- Fe3Co2Ni7 [P-4m2]: EAM (force field) volume of the unit cell (12 atoms) 133.6 Å³, volume per atom 11.13 Å³
- PtW2Ti [Ama2, #40]: DFT (PBEsol) volume of the unit cell 246.5 Å³, number of formula units Z 4, volume per atom 15.41 Å³
- TaTi3Mn8Al4 [Pm-3m]: DFT (PBEsol) volume of the unit cell 204.2 Å³, number of formula units Z 1
- NbZnF6 [P312, #149]: SevenNet-0 (machine-learned potential) volume of the unit cell (Z = 1) 110.3 Å³, volume per atom 13.79 Å³
- Pt2Mg [Fd-3m, #227]: DFT (LDA) volume of the unit cell (24 atoms) 399.8 Å³
- Li2MgZn [Fm-3m]: PET-OMAD-S (machine-learned potential) volume of the unit cell 261.6 Å³, number of atoms in the cell 16, volume per atom 16.35 Å³
- BiLaCs [I4/mmm, #139]: MACE-MPA-0 (machine-learned potential) volume of the unit cell (Z = 4) 560.7 Å³
- Cu3AsTe4 [I-42m, #121]: r2SCAN+rVV10 volume of the unit cell 417.1 Å³, number of formula units Z 2, volume per atom 26.07 Å³
- Ba2NaLiTe2F2 [P-4m2]: DFT (PBEsol) volume of the unit cell (8 atoms) 204.9 Å³, volume per atom 25.61 Å³
- Pb3TlS3F [P3m1, #156]: r2SCAN+rVV10 volume of the unit cell 200.3 Å³, number of formula units Z 1, volume per atom 25.04 Å³
- FeCdGe2As4 [I-4]: MACE-MPA-0 (machine-learned potential) volume of the unit cell (16 atoms) 382.8 Å³
- YScAs2 [R-3m]: DFT (r2SCAN) volume of the unit cell (hexagonal axes) 270.8 Å³, number of formula units Z 3
- Ag3CuLi4S4 [I-42m, #121]: DFT (r2SCAN) volume of the unit cell (24 atoms) 409.4 Å³
- CaMg2N2 [P-3m1]: r2SCAN+rVV10 volume of the unit cell 64.90 Å³, number of formula units Z 1, volume per atom 12.98 Å³
- CsAgI2 [P4/nmm]: r2SCAN+D3(BJ)+SOC volume of the unit cell 335.7 Å³, number of atoms in the cell 8, volume per atom 41.96 Å³
- PbGeSeO6 [P312, #149]: N12 volume of the unit cell 114.4 Å³, number of formula units Z 1
- ordered Ge0.5Si0.5C [P-6m2, #187]: rev-vdW-DF2 volume of the unit cell 60.25 Å³, number of atoms in the cell 4, volume per atom 15.06 Å³
- SnHgSr [P6_3mc, #186]: r2SCAN+SOC volume of the unit cell 174.9 Å³, number of formula units Z 2, volume per atom 29.15 Å³
- Sc2LiGe [Fm-3m, #225]: BEEF-vdW volume of the unit cell (16 atoms) 294.2 Å³
- BaCaW2O8 [I-4]: DFT (PBE) volume of the unit cell 376.6 Å³, number of formula units Z 2, volume per atom 15.69 Å³
- ordered Mg0.5Zn0.5O [R3m, #160]: PET-OMat-S+D3(BJ) (machine-learned potential) volume of the unit cell (hexagonal axes) 144.2 Å³, number of atoms in the cell 12
- PtTiZr2S8 [P2/m, #10]: HSE06+D3 volume of the unit cell 254.4 Å³, number of formula units Z 1
- Be4Li2NaKP4 [C2/m, #12]: DFT (r2SCAN) volume of the unit cell 395.8 Å³, number of formula units Z 2
- Ni6RhMg4P6 [Im-3m, #229]: DFT (PBE) volume of the unit cell (34 atoms) 446.1 Å³